{"formula": "RhAsS4", "sg": "C2/m", "xc": "HSE06", "theoretical Eg (1L) [eV]": 1.78}
{"formula": "AtHfN", "sg": "#59", "xc": "HSE06", "theoretical Eg (1L) [eV]": 2.08}
{"formula": "BrIrS", "sg": "#59", "xc": "r2SCAN+rVV10", "theoretical Eg (1L) [eV]": 0.51, "theoretical minimum direct band gap of the monolayer [eV]": 0.56, "theoretical energy gap of an isolated layer including spin–orbit effects [eV]": 0.60}
{"formula": "TeZn", "sg": "#164", "xc": "HSE06", "theoretical Eg (1L) [eV]": 1.94}